First-principles data

Within r2SCAN+rVV10, CaY6Te8 (space group Fm-3m) (remark: the crystal is unstable) is found to have an energy released on reaction with solid magnesium of 0.15 eV per Mg atom.